Simulation summary

PdCu4In (space group F-43m)
functional: DFT (PBEsol)
intraband plasma frequency ωp (isotropic average): 5.077 eV
direction-averaged ρλ: 13.62 10⁻¹⁶ Ω m²
Poisson's ratio νH in the Hill approximation: 0.360
polycrystalline longitudinal sound velocity: 4.654 km s⁻¹
aggregate shear-wave velocity VS: 2.177 km s⁻¹
Debye temperature from elastic constants: 307.9 K

TaTi2W3 (space group Amm2)
functional: DFT (PBEsol)
remark: doubtful
intraband plasma frequency ωp (isotropic average): 5.727 eV

InAl2Sn (space group Fm-3m)
functional: DFT (r2SCAN)
intraband plasma frequency ωp (isotropic average): 12.14 eV
direction-averaged ρλ: 5.542 10⁻¹⁶ Ω m²